r²SCAN shifted to the HSE06 gap gives AgF6LiZn2 (C2/c) a direct-transition absorption onset at α = 1 × 10⁴ cm⁻¹ of 4.76 eV, a theoretical optical absorption onset relative to E<sub>g</sub> of 0.77 eV, a direct-transition absorption onset at α = 10 × 10⁴ cm⁻¹ of 6.89 eV, an α at 589 nm (direct transitions only) of 0.00 per μm and a limiting efficiency of a 0.5-micrometre-thick solar cell based on the direct absorption spectrum of 0.0 %.
r²SCAN shifted to the HSE06 gap predicts that the francium technetium oxide FrTcO<sub>4</sub> (#141) has a direct-transition absorption onset at α = 1 × 10⁴ cm⁻¹ of 5.10 eV, a theoretical optical absorption onset relative to E<sub>g</sub> of 0.08 eV, a direct-transition absorption onset at α = 10 × 10⁴ cm⁻¹ of 5.17 eV, an α at 589 nm (direct transitions only) of 0.00 per μm and a limiting efficiency of a 0.5-micrometre-thick solar cell based on the direct absorption spectrum of 0.0 %.
r²SCAN+rVV10 shifted to the HSE06 gap predicts that CaBiO<sub>5</sub>N (#44) has a direct-transition absorption onset at α = 1 × 10⁴ cm⁻¹ of 3.81 eV, a theoretical optical absorption onset relative to E<sub>g</sub> of 0.12 eV, a direct-transition absorption onset at α = 10 × 10⁴ cm⁻¹ of 4.05 eV, an α at 589 nm (direct transitions only) of 0.00 per μm and a limiting efficiency of a 0.5-micrometre-thick solar cell based on the direct absorption spectrum of 0.2 %.
r²SCAN+rVV10 shifted to the HSE06 gap predicts that the rubidium cadmium indium bromide RbCdInBr<sub>6</sub> (#149) has a direct-transition absorption onset at α = 1 × 10⁴ cm⁻¹ of 4.10 eV, a theoretical optical absorption onset relative to E<sub>g</sub> of 0.21 eV, a direct-transition absorption onset at α = 10 × 10⁴ cm⁻¹ of 4.55 eV, an α at 589 nm (direct transitions only) of 0.00 per μm and a limiting efficiency of a 0.5-micrometre-thick solar cell based on the direct absorption spectrum of 0.0 %.
r²SCAN shifted to the HSE06 gap predicts that CaZnO2 (Pna21) has a direct-transition absorption onset at α = 1 × 10⁴ cm⁻¹ of 3.90 eV, a theoretical optical absorption onset relative to E<sub>g</sub> of 0.05 eV, a direct-transition absorption onset at α = 10 × 10⁴ cm⁻¹ of 4.66 eV, an α at 589 nm (direct transitions only) of 0.00 per μm and a limiting efficiency of a 0.5-micrometre-thick solar cell based on the direct absorption spectrum of 0.1 %.
r²SCAN+rVV10 shifted to the HSE06 gap predicts that SrCs<sub>2</sub>Br<sub>2</sub>Cl<sub>2</sub> (#139) has a direct-transition absorption onset at α = 1 × 10⁴ cm⁻¹ of 5.81 eV, a theoretical optical absorption onset relative to E<sub>g</sub> of 0.06 eV, a direct-transition absorption onset at α = 10 × 10⁴ cm⁻¹ of 6.60 eV, an α at 589 nm (direct transitions only) of 0.00 per μm and a limiting efficiency of a 0.5-micrometre-thick solar cell based on the direct absorption spectrum of 0.0 %.
r²SCAN shifted to the HSE06 gap predicts that BaGeO<sub>2</sub>S (#63) has a direct-transition absorption onset at α = 1 × 10⁴ cm⁻¹ of 4.37 eV, a theoretical optical absorption onset relative to E<sub>g</sub> of 0.18 eV, a direct-transition absorption onset at α = 10 × 10⁴ cm⁻¹ of 5.59 eV, an α at 589 nm (direct transitions only) of 0.00 per μm and a limiting efficiency of a 0.5-micrometre-thick solar cell based on the direct absorption spectrum of 0.0 %.
r²SCAN shifted to the HSE06 gap predicts that the magnesium cadmium zinc oxide Mg<sub>6</sub>CdZnO<sub>8</sub> (#123) has a direct-transition absorption onset at α = 1 × 10⁴ cm⁻¹ of 5.03 eV, a theoretical optical absorption onset relative to E<sub>g</sub> of 2.07 eV, a direct-transition absorption onset at α = 10 × 10⁴ cm⁻¹ of 5.63 eV, an α at 589 nm (direct transitions only) of 0.00 per μm and a limiting efficiency of a 0.5-micrometre-thick solar cell based on the direct absorption spectrum of 0.0 %.
r²SCAN shifted to the HSE06 gap + spin-orbit coupling predicts that Ra2IBrF2 (P4mm) has a direct-transition absorption onset at α = 1 × 10⁴ cm⁻¹ of 5.51 eV, a theoretical optical absorption onset relative to E<sub>g</sub> of 0.21 eV, a direct-transition absorption onset at α = 10 × 10⁴ cm⁻¹ of 6.40 eV, an α at 589 nm (direct transitions only) of 0.00 per μm and a limiting efficiency of a 0.5-micrometre-thick solar cell based on the direct absorption spectrum of 0.0 %.
r²SCAN+rVV10 shifted to the HSE06 gap gives GaI<sub>2</sub>Cl (#2) a direct-transition absorption onset at α = 1 × 10⁴ cm⁻¹ of 3.33 eV, a theoretical optical absorption onset relative to E<sub>g</sub> of 0.12 eV, a direct-transition absorption onset at α = 10 × 10⁴ cm⁻¹ of 4.13 eV, an α at 589 nm (direct transitions only) of 0.00 per μm and a limiting efficiency of a 0.5-micrometre-thick solar cell based on the direct absorption spectrum of 2.0 %.
r²SCAN+U shifted to the HSE06 gap gives MnMgLa<sub>2</sub>Sr<sub>2</sub>O<sub>8</sub> (#25) a direct-transition absorption onset at α = 1 × 10⁴ cm⁻¹ of 3.82 eV, a theoretical optical absorption onset relative to E<sub>g</sub> of 0.07 eV, a direct-transition absorption onset at α = 10 × 10⁴ cm⁻¹ of 4.61 eV, an α at 589 nm (direct transitions only) of 0.00 per μm and a limiting efficiency of a 0.5-micrometre-thick solar cell based on the direct absorption spectrum of 0.2 %.
r²SCAN shifted to the HSE06 gap predicts that CmAsO<sub>4</sub> (#88) has a direct-transition absorption onset at α = 1 × 10⁴ cm⁻¹ of 5.66 eV, a theoretical optical absorption onset relative to E<sub>g</sub> of 0.12 eV, a direct-transition absorption onset at α = 10 × 10⁴ cm⁻¹ of 5.99 eV, an α at 589 nm (direct transitions only) of 0.00 per μm and a limiting efficiency of a 0.5-micrometre-thick solar cell based on the direct absorption spectrum of 0.0 %.
r²SCAN+rVV10 shifted to the HSE06 gap gives C16H20Gd2O20S2 (P-1) a direct-transition absorption onset at α = 1 × 10⁴ cm⁻¹ of 4.78 eV, a theoretical optical absorption onset relative to E<sub>g</sub> of 0.03 eV, a direct-transition absorption onset at α = 10 × 10⁴ cm⁻¹ of 5.09 eV, an α at 589 nm (direct transitions only) of 0.00 per μm and a limiting efficiency of a 0.5-micrometre-thick solar cell based on the direct absorption spectrum of 0.0 %.
r²SCAN shifted to the HSE06 gap predicts that NaLi2SbCl6 (R3) has a direct-transition absorption onset at α = 1 × 10⁴ cm⁻¹ of 4.41 eV, a theoretical optical absorption onset relative to E<sub>g</sub> of 0.01 eV, a direct-transition absorption onset at α = 10 × 10⁴ cm⁻¹ of 4.56 eV, an α at 589 nm (direct transitions only) of 0.00 per μm and a limiting efficiency of a 0.5-micrometre-thick solar cell based on the direct absorption spectrum of 0.0 %.
r²SCAN+rVV10 shifted to the HSE06 gap gives the cesium indium chloride Cs<sub>3</sub>In<sub>2</sub>Cl<sub>9</sub> (#167) a direct-transition absorption onset at α = 1 × 10⁴ cm⁻¹ of 5.10 eV, a theoretical optical absorption onset relative to E<sub>g</sub> of 0.16 eV, a direct-transition absorption onset at α = 10 × 10⁴ cm⁻¹ of 5.32 eV, an α at 589 nm (direct transitions only) of 0.00 per μm and a limiting efficiency of a 0.5-micrometre-thick solar cell based on the direct absorption spectrum of 0.0 %.
r²SCAN shifted to the HSE06 gap gives Ca<sub>2</sub>SF<sub>2</sub> (#164) a direct-transition absorption onset at α = 1 × 10⁴ cm⁻¹ of 5.44 eV, a theoretical optical absorption onset relative to E<sub>g</sub> of 0.67 eV, a direct-transition absorption onset at α = 10 × 10⁴ cm⁻¹ of 5.51 eV, an α at 589 nm (direct transitions only) of 0.00 per μm and a limiting efficiency of a 0.5-micrometre-thick solar cell based on the direct absorption spectrum of 0.0 %.
r²SCAN+rVV10 shifted to the HSE06 gap predicts that C<sub>26</sub>H<sub>28</sub>N<sub>6</sub> (#2) has a direct-transition absorption onset at α = 1 × 10⁴ cm⁻¹ of 4.58 eV, a theoretical optical absorption onset relative to E<sub>g</sub> of 0.09 eV, a direct-transition absorption onset at α = 10 × 10⁴ cm⁻¹ of 5.42 eV, an α at 589 nm (direct transitions only) of 0.00 per μm and a limiting efficiency of a 0.5-micrometre-thick solar cell based on the direct absorption spectrum of 0.0 %.
r²SCAN+U shifted to the HSE06 gap gives the nickel vanadium oxide NiV<sub>2</sub>O<sub>6</sub> (#12) a direct-transition absorption onset at α = 1 × 10⁴ cm⁻¹ of 3.71 eV, a theoretical optical absorption onset relative to E<sub>g</sub> of 0.04 eV, a direct-transition absorption onset at α = 10 × 10⁴ cm⁻¹ of 4.14 eV, an α at 589 nm (direct transitions only) of 0.00 per μm and a limiting efficiency of a 0.5-micrometre-thick solar cell based on the direct absorption spectrum of 0.5 %.
r²SCAN shifted to the HSE06 gap predicts that the rubidium hafnium molybdenum nitride Rb<sub>2</sub>HfMoN<sub>4</sub> (#82) has a direct-transition absorption onset at α = 1 × 10⁴ cm⁻¹ of 3.04 eV, a theoretical optical absorption onset relative to E<sub>g</sub> of 0.12 eV, a direct-transition absorption onset at α = 10 × 10⁴ cm⁻¹ of 3.30 eV, an α at 589 nm (direct transitions only) of 0.00 per μm and a limiting efficiency of a 0.5-micrometre-thick solar cell based on the direct absorption spectrum of 3.9 %.
r²SCAN shifted to the HSE06 gap gives Lu4Hf3O12 (P-1) a direct-transition absorption onset at α = 1 × 10⁴ cm⁻¹ of 6.19 eV, a theoretical optical absorption onset relative to E<sub>g</sub> of 0.06 eV, a direct-transition absorption onset at α = 10 × 10⁴ cm⁻¹ of 6.73 eV, an α at 589 nm (direct transitions only) of 0.00 per μm and a limiting efficiency of a 0.5-micrometre-thick solar cell based on the direct absorption spectrum of 0.0 %.
r²SCAN+U shifted to the HSE06 gap predicts that NiSb<sub>2</sub>O<sub>6</sub> (#136) has a direct-transition absorption onset at α = 1 × 10⁴ cm⁻¹ of 3.61 eV, a theoretical optical absorption onset relative to E<sub>g</sub> of 0.76 eV, a direct-transition absorption onset at α = 10 × 10⁴ cm⁻¹ of 4.74 eV, an α at 589 nm (direct transitions only) of 0.00 per μm and a limiting efficiency of a 0.5-micrometre-thick solar cell based on the direct absorption spectrum of 1.4 %.
r²SCAN shifted to the HSE06 gap predicts that BaSi<sub>2</sub>O<sub>2</sub>N<sub>2</sub> (#60) has a direct-transition absorption onset at α = 1 × 10⁴ cm⁻¹ of 5.82 eV, a theoretical optical absorption onset relative to E<sub>g</sub> of 1.38 eV, a direct-transition absorption onset at α = 10 × 10⁴ cm⁻¹ of 6.89 eV, an α at 589 nm (direct transitions only) of 0.00 per μm and a limiting efficiency of a 0.5-micrometre-thick solar cell based on the direct absorption spectrum of 0.0 %.
r²SCAN+rVV10 shifted to the HSE06 gap predicts that C<sub>2</sub>H<sub>2</sub>BrN<sub>3</sub>Zn (#14) has a direct-transition absorption onset at α = 1 × 10⁴ cm⁻¹ of 5.86 eV, a theoretical optical absorption onset relative to E<sub>g</sub> of 0.03 eV, a direct-transition absorption onset at α = 10 × 10⁴ cm⁻¹ of 6.25 eV, an α at 589 nm (direct transitions only) of 0.00 per μm and a limiting efficiency of a 0.5-micrometre-thick solar cell based on the direct absorption spectrum of 0.0 %.
r²SCAN+rVV10 shifted to the HSE06 gap gives ZnRbSbCl<sub>6</sub> (#149) a direct-transition absorption onset at α = 1 × 10⁴ cm⁻¹ of 4.31 eV, a theoretical optical absorption onset relative to E<sub>g</sub> of 0.08 eV, a direct-transition absorption onset at α = 10 × 10⁴ cm⁻¹ of 4.37 eV, an α at 589 nm (direct transitions only) of 0.00 per μm and a limiting efficiency of a 0.5-micrometre-thick solar cell based on the direct absorption spectrum of 0.0 %.